KGaHfCl₆ (P-31c) by r2SCAN+rVV10 -> formation energy from the elements -1.9 eV/atom
Y3NiB7 (Cmcm) by DFT-r2SCAN -> formation energy from the elements -0.6 eV/atom
CaAg₂SnS₄ (I-42m) by r2SCAN+rVV10 -> formation energy from the elements -0.8 eV/atom
IrSnBi (F-43m) by DFT-r2SCAN -> formation energy from the elements -0.1 eV/atom
PbSc₂SnO₆ (R3) by DFT-r2SCAN -> formation energy from the elements -2.7 eV/atom
Zn₂SnSiSb₂P₂ (P1) by DFT-PBEsol -> formation energy from the elements -0.1 eV/atom
DyPtBi (F-43m) by DFT-r2SCAN -> formation energy from the elements -1.2 eV/atom
YbIrF₇ (P2₁) by DFT-r2SCAN -> formation energy from the elements -2.7 eV/atom
Cs3Ac3PuO8 (R-3m) by DFT-r2SCAN -> formation energy from the elements -2.9 eV/atom
C₉H₈MgN₂O₆ (Cc) by r2SCAN+rVV10 -> formation energy from the elements -0.7 eV/atom
LaRuSiO5 (Pbam) by DFT-r2SCAN -> formation energy from the elements -2.6 eV/atom
LaRu4Sb12 (Im-3) by DFT-PBEsol -> formation energy from the elements -0.4 eV/atom
Sr₂Mg₃In₄ (Cmce) by DFT-r2SCAN -> formation energy from the elements -0.4 eV/atom
HgZnSeI₂ (Cm) by DFT-r2SCAN -> formation energy from the elements -0.5 eV/atom
SmBiMoO₅ (P-1) by r2SCAN+rVV10 -> formation energy from the elements -2.5 eV/atom
YCd₂ (P6/mmm) by BEEF-vdW -> formation energy from the elements -0.3 eV/atom
AlIn3Ge4O14 (R-3m) by DFT-PBEsol -> formation energy from the elements -1.8 eV/atom
Ra3EuNb2O9 (P-3m1) by DFT-r2SCAN -> formation energy from the elements -3.1 eV/atom
Pb2ZnNiO6 (R3) by r2SCAN+U -> formation energy from the elements -1.2 eV/atom
Fe₆Pd₅Au (Immm) by DFT-r2SCAN -> formation energy from the elements -0.1 eV/atom
BaLaAuO3 (Cmcm) by DFT-r2SCAN -> formation energy from the elements -2.5 eV/atom
TaNbMn₄ (F-43m) by DFT-r2SCAN -> formation energy from the elements 0.0 eV/atom
BaCdAu2Zn (F222) by DFT-r2SCAN -> formation energy from the elements -0.5 eV/atom
Hf0.1Ti0.9S3 (P21/m), random alloy by r2SCAN+rVV10 -> formation energy from the elements -1.2 eV/atom